Simulation summary

We ran r2SCAN on MoNi4Ru [C2/m] and found that its Ru NQCC (absolute value) is 22.2 MHz and its max. NQR freq. (Ru) is 6.19 MHz. When Ag2HPS4 [P1, No. 1] is calculated with r2SCAN, the enthalpy of formation is -0.3 eV per atom. When Rb3AcAs2O8 [P-3m1, No. 164] is calculated with r2SCAN, the 4p orbital population per Rb atom (occupied states) is 5.9, the centroid of the occupied Rb 4p PDOS (E_VBM = 0) is -9.04 eV, the 6d orbital population per Ac atom (occupied states) is 1.2, the centroid of the occupied Ac 6d PDOS (E_VBM = 0) is -3.02 eV, the 5f orbital population per Ac atom (occupied states) is 0.5 and the centroid of the occupied Ac 5f PDOS (E_VBM = 0) is -2.16 eV. We ran r2SCAN+rVV10 on Cmcm CrB(010) on F-43m GaAs(100) and found that its shortest interatomic distance across the interface is 2.20 Å and its interfacial dipole is -1.31 eV. When IrRb2BrCl5 [I4mm, No. 107] is calculated with r2SCAN+rVV10, the enthalpy of formation is -1.4 eV per atom. When Ba2OS [Pmn2_1, No. 31] is calculated with r2SCAN+rVV10, the hydrostatic pressure coefficient of the energy gap is -33.4 meV/GPa, the calculated slope of Eg versus the natural logarithm of volume is 1.75 eV, the calculated rate of change of the minimum vertical gap with the natural logarithm of volume is 1.75 eV and the K is 52.5 GPa. We ran r2SCAN+rVV10 on Ce2NSBr2 [Pmc2_1, No. 26] and found that its electric field gradient Vzz at N is -1.17 ×10²¹ V/m², its N quadrupolar asymmetry parameter ηQ is 1, its N NQCC (absolute value) is 0.576 MHz, its max. NQR freq. (N) is 0.576 MHz, its electric field gradient Vzz at S is 1.29 ×10²¹ V/m² and its S quadrupolar asymmetry parameter ηQ is 0.35. When the (101) facet of MgZrNi2Bi2 intermetallic [I-42d, No. 122] (top layer Ni, then MgBi) is calculated with r2SCAN, the WF is 4.0 eV. When Y3Ag5 intermetallic [P-62m, No. 189] is calculated with r2SCAN, the average Bader volume per Y atom is 16.6 Å^3 and the average Bader volume per Ag atom is 26.5 Å^3. We ran r2SCAN on CsKLi2Te2 [P4mm] and found that its static dielectric constant ε0 is 8. When the magnesium nickel cobalt oxide Mg14NiCoO16 [Pmmm, No. 47] is calculated with r2SCAN+U shifted to the HSE06 gap, the index of refraction along a at a wavelength of 589 nm is 1.77, the nb(589 nm) is 1.77 and the index of refraction along c at a wavelength of 589 nm is 1.75. We ran r2SCAN on the yttrium palladium germanide Y2Pd2Ge [C2/c, No. 15] and found that its 4d orbital population per Y atom (occupied states) is 2.0, its normalized first moment of the occupied Y 4d projected density of states about EF is -2.42 eV, its 4d orbital population per Pd atom (occupied states) is 9.3, its normalized first moment of the occupied Pd 4d projected density of states about EF is -3.41 eV, its 4s orbital population per Ge atom (occupied states) is 1.4 and its normalized first moment of the occupied Ge 4s projected density of states about EF is -8.89 eV. We ran r2SCAN on Ti2RuPt5 intermetallic [Pbam, No. 55] and found that its ε″ (interband, 0.5 eV) is 32, its ε″ (interband, 0.75 eV) is 34, its ε″ (interband, 1 eV) is 42, its ε″ (interband, 1.25 eV) is 35, its ε″ (interband, 1.5 eV) is 33 and its ε″ (interband, 2 eV) is 39. When Ge8Te7Se [R3m, No. 160] is calculated with HSE06, the HSE06 minimum same-k energy spacing from the lowest conduction band to the next near the conduction band minimum (up to 5 eV) is 0.12 eV. When Rb2K2SeSO6 [P3m1, No. 156] is calculated with PBEsol, the direction-averaged optical dielectric constant is 2.601, the long-wavelength refractive index n∞ averaged over polarisation directions is 1.613 and the double refraction (ne − no) is -0.040. When NbRhNi2 intermetallic [P4/mmm, No. 123] is calculated with PBEsol, the ρ(300 K) is 10 micro-ohm cm. We ran r2SCAN+rVV10 on CsKAu2Te2 [P-3m1] and found that its average Cs Bader charge is 0.76 e, its average K Bader charge is 0.80 e, its average Au Bader charge is -0.43 e and its average Te Bader charge is -0.36 e. When the magnesium titanium oxide Mg4TiO5 [I4/mmm, No. 139] is calculated with a learned potential, on a structure that the potential relaxed and DFT didn't, the volume of the MLFF-optimized structure without DFT optimization is 9.40 Å3/atom, the MLIP formation energy (MLIP-relaxed structure, no DFT relaxation) is -2.938 eV per atom and the MLIP energy above competing phases (MLIP-relaxed structure, no DFT relaxation) is 113 meV atom⁻¹. When N2H7VO5P [P2_1, No. 4] is calculated with r2SCAN+U+rVV10, the G is 21.7 GPa, the tensile modulus is 56.3 GPa, the Poisson's ratio ν is 0.30, the calculated density is 2.40 g/cm³, the K is 45.6 GPa and the universal anisotropy index A^U is 0.97. We ran r2SCAN+rVV10 shifted to the HSE06 gap on C4H8N10O4 [P2_1/c, No. 14] and found that its E_onset (direct absorption, α = 1/μm) is 5.37 eV, its calculated E_onset − Eg is 0.23 eV, its E_onset (direct absorption, α = 10/μm) is 5.91 eV, its optical absorption coefficient for vertical transitions at a wavelength of 589 nm is 0.00 per μm and its η_max of an ideal 0.5 μm thick solar cell (direct transitions only) is 0.0 %. We ran r2SCAN on Ti3Cu2Zn3 intermetallic [Immm, No. 71] and found that its intraband plasma frequency is 2.75 eV, its RMS Fermi velocity is 2.67 ×10⁵ m/s, its resistivity–mean free path product (ρλ) is 19.0 ×10⁻¹⁶ Ω m², its ħω_p,min is 1.99 eV, its largest intraband plasma frequency is 3.78 eV and its ρλ product along the best axis is 10.5 ×10⁻¹⁶ Ω m². We ran r2SCAN on L12 scandium trialuminide and found that its maximum phonon wavenumber is 352 cm⁻¹, its average phonon wavenumber is 249 cm⁻¹, its Debye temp. (from avg. phonon frequency) is 478 K, its maximum phonon gap is 0 cm⁻¹, its zero-point vibrational energy is 46.3 meV atom⁻¹ and its constant-volume specific heat (Cv, 298 K) is 0.700 J/(g K). We ran r2SCAN+rVV10 on CsEuBi intermetallic [P4/nmm, No. 129] and found that its bulk elastic modulus is 16 GPa. We ran PBEsol on vanadium disulfide [Pa-3, No. 205] and found that its lowest optical phonon frequency at Γ (imaginary shown as negative) is -108.9 cm⁻¹. We ran r2SCAN on 6H-Ir2Ba3LiO9 and found that its me* in the ab plane is 3.4 m₀ and its electron mass parallel to the c-axis is 13 m₀. When CaPd5As2 [Immm] is calculated with r2SCAN, the λ is 0.90, the partial λ of the lowest three phonon branches relative to λ_tot is 31 %, the superconducting transition temperature is 5.6 K, the anisotropic superconducting transition temperature is 6.4 K, the McMillan superconducting critical temperature is 5.9 K and the Allen–Dynes Tc is 6.2 K. When Pnma YAlO3(110) on R-3 MgTiO3(0001), fit 3 is calculated with r2SCAN+rVV10 with HSE06 band edges, the valence band discontinuity ΔEv (positive if higher in YAlO3) is -0.348 eV and the conduction band discontinuity ΔEc (positive if higher in YAlO3) is 1.74 eV. When a film of Fm-3m zirconium dodecaboride (100) on Pnma sodium pentasulfide (011), coincidence cell 3 is calculated with r2SCAN+rVV10 (remark: this method failed a lab check: work of separation), the work of separation (WoS) is 1.69 J/m^2. When the scandium gallium rhodium telluride ScGaRhTe5 [C2/m, No. 12] is calculated with the learned potential PET-MAD, at its own relaxed structure and not DFT's, the V0 (MLIP-relaxed structure) is 28.95 Å3/atom, the MLIP formation energy (MLIP-relaxed structures) is -0.676 eV per atom and the energy relative to competing phases from a machine-learning potential at its own optimized geometries is 97 meV atom⁻¹. When melt-quenched amorphous tin aluminum indium zinc oxide (Sn0.79Al0.07In0.07Zn0.07O1.86) is calculated with r2SCAN+rVV10 (remark: a learned potential made the glass; this method failed its lab check; its conductivities tend to be low), the AF thermal conductivity at 600 K is 0.941 W m⁻¹ K⁻¹. When the sodium beryllium oxide Na2Be5O6 [P-4m2, No. 115] is calculated with r2SCAN, the net magnetic moment μ is 0.0 μ_B/atom. When the erbium lutetium nitride ErLu2N3 [P-3m1, No. 164] is calculated with r2SCAN (remark: 4f levels left out), the energy above hull (E_hull) is 2 meV atom⁻¹ and the calculated density is 11.45 g/cm³.